Computed values

* orthorhombic Hf<sub>3</sub>C<sub>2</sub>N in Immm, no. 71: r²SCAN volume of the unit cell 146.4 Å³, number of atoms in the cell 12
* monoclinic Na<sub>2</sub>LuScTe<sub>4</sub> in P2/m, no. 10: HSE06 volume of the unit cell 239.6 Å³, number of formula units Z 1
* trigonal NbSn<sub>2</sub>S<sub>5</sub>Se in P3m1, no. 156: r2SCAN+D3(BJ) volume of the unit cell (9 atoms) 200.4 Å³
* trigonal SnSi<sub>3</sub> in P3m1, no. 156: GFN1-xTB (tight binding) volume of the unit cell 96.51 Å³, number of formula units Z 1
* orthorhombic Sr<sub>3</sub>SnH<sub>2</sub> in Cmcm, no. 63: r2SCAN+rVV10 volume of the unit cell (24 atoms) 639.8 Å³
* trigonal PdNi in P-3m1, no. 164: MEAM (force field) volume of the unit cell 52.48 Å³, number of formula units Z 2
* rhombohedral SbScO<sub>3</sub> in R3m, no. 160: MACE-MPA-0 (machine-learned potential) volume of the unit cell (hexagonal axes) 231.1 Å³, number of atoms in the cell 15, volume per atom 15.41 Å³
* AgGaAl4 in Cmcm: optB86b-vdW volume of the unit cell (24 atoms) 401.5 Å³
* monoclinic Co<sub>3</sub>In<sub>3</sub>P<sub>4</sub> in P2<sub>1</sub>, no. 4: r2SCAN+rVV10 volume of the unit cell (80 atoms) 1297 Å³
* monoclinic CoMn<sub>2</sub>O<sub>4</sub> in Cm, no. 8: r2SCAN+rVV10 volume of the unit cell (Z = 4) 291.8 Å³
* monoclinic Mg<sub>2</sub>V<sub>2</sub>I<sub>3</sub>Br<sub>5</sub> in Cm, no. 8: HSE06+D3(BJ) (remark: not the ground state) volume of the unit cell (24 atoms) 661.8 Å³
* Re4Si7 in Cm: r²SCAN volume of the unit cell 602.8 Å³, number of atoms in the cell 44
* trigonal Na<sub>9</sub>Ta<sub>2</sub>VTe<sub>12</sub> in P3m1, no. 156: r2SCAN+D3(BJ)-ATM volume of the unit cell 744.5 Å³, number of formula units Z 1
* Bi2ScO4Br in P4/mmm: vdW-DF-cx volume of the unit cell 129.2 Å³, number of formula units Z 1, volume per atom 16.15 Å³
* Ba2WO5 in Pnma: r2SCAN+rVV10 volume of the unit cell (Z = 4) 482.9 Å³
* chalcopyrite AuInTe<sub>2</sub>: PBEsol volume of the unit cell (Z = 4) 521.9 Å³
* monoclinic U<sub>2</sub>Se<sub>3</sub>S in C2/m, no. 12: r2SCAN+rVV10 volume of the unit cell (24 atoms) 666.5 Å³, volume per atom 27.77 Å³
* monoclinic W<sub>3</sub>S<sub>3</sub>TeSe<sub>2</sub> in Cm, no. 8: PET-OMAD-S+D3(BJ) (machine-learned potential) volume of the unit cell (Z = 2) 329.0 Å³, volume per atom 18.28 Å³
* triclinic CuV<sub>2</sub>O<sub>6</sub> in P-1, no. 2: SevenNet-l3i5 (machine-learned potential) (remark: doubtful: the cell's symmetry or starting geometry may have kept it from a lower structure) volume of the unit cell (Z = 1) 121.8 Å³, volume per atom 13.53 Å³
* tetragonal In<sub>2</sub>Ga<sub>2</sub>AlAs<sub>5</sub> in I-4m2, no. 119: r²SCAN volume of the unit cell (20 atoms) 499.0 Å³, volume per atom 24.95 Å³
* hexagonal CoNiAs in P-62m, no. 189: r²SCAN volume of the unit cell 106.7 Å³, number of atoms in the cell 9
* monoclinic ZrTiS<sub>3</sub>Se in Cm, no. 8: BEEF-vdW volume of the unit cell 285.4 Å³, number of formula units Z 2
* VC in Immm: PBE volume of the unit cell (Z = 2) 35.94 Å³
* tetragonal LaCo<sub>2</sub>Ge<sub>2</sub> in I4/mmm, no. 139: r²SCAN volume of the unit cell (Z = 2) 170.0 Å³
* rhombohedral PbBrI in R-3m, no. 166: HSE06+D3 volume of the unit cell (hexagonal axes) 730.5 Å³, number of atoms in the cell 18
* SnSi9 in R3m: PET-MAD-S 1.6 (machine-learned potential) volume of the unit cell (hexagonal axes, 30 atoms) 643.8 Å³
* MgPb3Se2Te2 in R3m: GFN1-xTB (tight binding) volume of the unit cell (hexagonal axes, 24 atoms) 628.8 Å³
* NaCO3 in R-3c: SevenNet-0 (machine-learned potential) volume of the unit cell (hexagonal axes) 406.5 Å³, number of atoms in the cell 30
* orthorhombic SnGe<sub>3</sub>O<sub>8</sub> in Immm, no. 71: SevenNet-l3i5 (machine-learned potential) volume of the unit cell 251.2 Å³, number of formula units Z 2, volume per atom 10.47 Å³
* monoclinic MgCdZn<sub>4</sub>P<sub>4</sub> in C2/m, no. 12: PBEsol volume of the unit cell 348.5 Å³, number of formula units Z 2
* monoclinic Ca<sub>2</sub>MoRu<sub>3</sub>B<sub>4</sub> in P2/m, no. 10: r²SCAN volume of the unit cell (20 atoms) 273.4 Å³
* hexagonal ZrFe<sub>6</sub>Sn<sub>6</sub> in P6/mmm, no. 191: r²SCAN volume of the unit cell (13 atoms) 222.4 Å³